Computed values

HSE06 gives Li2Pt (space group Fm-3m) a net magnetic moment of 0.00 μB per formula unit.

HSE06 predicts that SrNiMnZn intermetallic (space group R3m) (remark: another spin order may be lower) has a net magnetic moment of 4.7 μB per formula unit.

PBE predicts that Co2AgInAs7 (cobalt silver indium arsenide) (space group P21/m) has a net magnetic moment of 0.00 μB per formula unit.

r2SCAN+rVV10 gives AuI2Cl (space group Cm) a net magnetic moment of 0.00 μB per formula unit.

revPBE+D3 predicts that Cs2CuCl4 (space group Pnma) (remark: in its own antiferromagnetic order) has a net magnetic moment of 0.00 μB per formula unit.

r2SCAN predicts that ZnMo2O7 (space group P21) has a net magnetic moment of 0.00 μB per formula unit.

optB86b-vdW predicts that YSI (space group Pmmn) has a net magnetic moment of 0.00 μB per formula unit.

DD-r2SCANH gives manganese telluride (space group I-4m2) a net magnetic moment of 0.00 μB per formula unit.

HSE06 gives Zn7CuO8 (zinc copper oxide) (space group P4/mmm) (remark: another spin order may be lower) a net magnetic moment of 1.00 μB per formula unit.

PBE gives lead sulfide (space group I41/a) a net magnetic moment of 0.00 μB per formula unit.

r2SCAN predicts that CaTi(BO3)2 (space group R-3) has a net magnetic moment of 0.00 μB per formula unit.

r2SCAN+U gives Cs3Cu5O4 (cesium copper oxide) (space group P21/c) a net magnetic moment of 0.00 μB per formula unit.

r2SCAN gives Co3In (space group P4/nmm) (remark: the magnetic order is undecided) a net magnetic moment of 5.15 μB per formula unit.

r2SCAN predicts that CaLuReO6 (calcium lutetium rhenium oxide) (space group P2) has a net magnetic moment of 0.00 μB per formula unit.

LDA predicts that Ca2RhO4 (space group Cmce) has a net magnetic moment of 0.00 μB per formula unit.

r2SCAN+U predicts that Mg14NiMnO16 (space group Pmmm) has a net magnetic moment of 0.00 μB per formula unit.